Simulation summary

r2SCAN+rVV10 gives triclinic TlIn<sub>2</sub>TaCl<sub>8</sub> in P-1, No. 2 an electrons per atom (filled shells, Ta 5d) of 3.3, an electrons per atom (filled shells, Cl 3p) of 5.3 and a band centre from the valence band top (filled shells, Cl 3p) of -3.42 eV.
r²SCAN predicts that Hf3Al7Si2 in I-4m2 has a density of 6.62 g/cm³, an energy above competing phases of 22 meV/atom, a cohesive energy of 4.88 eV/atom and a states at Fermi level of 0.15 per eV per atom.
r²SCAN predicts that ScHfIn2 in P4/mmm has a reflectance (450 nm) of 47 %, a reflectance (550 nm) of 46 %, a reflectance (633 nm) of 47 % and a reflectance (650 nm) of 47 %.
r2SCAN+rVV10 gives rhombohedral AgTe<sub>2</sub>Se in R3m, No. 160 an interband ε2 (3 eV) of 4.7 and an interband ε2 (5 eV) of 3.0.
r2SCAN+rVV10 gives triclinic C<sub>9</sub>H<sub>16</sub>B<sub>9</sub>NO in P-1, No. 2 a bulk over shear modulus of 1.94, a longitudinal sound speed of 3.83 km/s, a transverse sound speed of 2.12 km/s, a mean sound speed of 2.36 km/s, a Debye temperature of 341 K and a minimum lattice thermal conductivity of 1.1 W/(m K).
r²SCAN gives tetragonal Ba<sub>2</sub>CuAu<sub>3</sub>Ge<sub>4</sub> in P-4m2, No. 115 an absorption of a small sphere in water (400 to 700 nm) of 22 μm²/μm³ and an absorption of a small sphere in water (700 to 1350 nm) of 6.9 μm²/μm³.
r2SCAN + SOC predicts that free carriers (electrons) in orthorhombic potassium cadmium trichloride (KCdCl<sub>3</sub>) in Pnma, No. 62 has a Seebeck coefficient at 300 K (doping 1e+18 per cm³) of -389 μV/K, a Seebeck coefficient at 300 K (doping 1e+19 per cm³) of -200 μV/K and a Seebeck coefficient at 300 K (doping 1e+20 per cm³) of -64 μV/K.
r²SCAN gives tetragonal BaGd<sub>2</sub>PtO<sub>5</sub> in P4/mbm, No. 127 (at T = 600 K) a median free path (heat carriers) of 3.3 nm, a median speed (heat carriers) of 2.4 km/s and a median lifetime (heat carriers) of 1.8 ps.